Calculated properties

According to DD-RSH-CAM, the N(O) defect in C6H3Cl2OTl [No. 14] has a (0/-) defect level above the top of the valence band of 2.53 eV and a (0/-) defect level below the bottom of the conduction band of 2.41 eV. At the r2SCAN with HSE06 band edges level, a largely disordered NiTa/a-HfO2 gate stack, with 2 O/nm² at the interface (remark: a learned potential made the glass; doubtful) shows an E_F − E_v at the interface of 4.012 eV. According to r2SCAN, Am3AlO5 [No. 140] has a Fermi-level density of states g(E_F) in the presence of SOC of 0.83 per eV per atom. At the r2SCAN level, Chevrel-phase Mo6CeSe8 shows a volume of 21.1 A^3/atom. At the r2SCAN with HSE06 band edges level, the Si(N) defect in cubic Hf3N4 [No. 220] (in equilibrium with the host's decomposition products) shows a formation energy in the +3 charge state with the Fermi level at the valence band maximum of 7.14 eV, a formation energy in the +2 charge state with the Fermi level at the valence band maximum of 8.46 eV, a formation energy in the +1 charge state with the Fermi level at the valence band maximum of 9.15 eV, a formation energy in the 0 charge state with the Fermi level at the valence band maximum of 10.72 eV and a formation energy in the -1 charge state with the Fermi level at the valence band maximum of 11.89 eV. According to r2SCAN shifted to the HSE06 gap, InKRb2H6 [No. 225] has a direct absorption edge (α = 10 μm⁻¹) of 5.15 eV, an α_direct at λ = 589 nm of 0.00 per μm and an ideal PCE at 0.5 μm absorber thickness (direct transitions only) of 0.5 %. According to r2SCAN, InAgZrSc [No. 216] has a μ_Sc of 0.34 Bohr magnetons, a μ_Zr of 0.46 Bohr magnetons, a μ_Ag of 0.04 Bohr magnetons and a μ_In of -0.04 Bohr magnetons. At the r2SCAN+U level, Ni2SrO4 [No. 11] shows a spontaneous magnetization of 0.28 T. At the PET-OMat-S (machine-learned potential) level, Ag3Rb2CsAs2 [No. 166] shows a second-order elastic constant C44 of 8.41 GPa, a Hill-averaged Poisson ratio of 0.327, a polycrystalline longitudinal sound velocity of 2.312 km s⁻¹, a polycrystalline transverse sound velocity of 1.171 km s⁻¹ and a Debye temperature from elastic constants of 122.4 K. According to BEEF-vdW, Ti2Cl3Br3 [No. 38] (+3% (010) biaxial strain) has a calculated band gap E_g of 0.27 eV. At the r2SCAN level, NaCa2C3H [No. 127] shows an energy above the convex hull of 32 meV/atom, a cohesive energy of the solid of 4.61 eV atom⁻¹ and a ρ of 2.51 g/cm3. According to r2SCAN, AlZr2N MAX phase has a spectral reflectance R(λ) at 450 nm of 55 %, a spectral reflectance R(λ) at 550 nm of 52 %, a spectral reflectance R(λ) at 633 nm of 47 % and a spectral reflectance R(λ) at 650 nm of 47 %.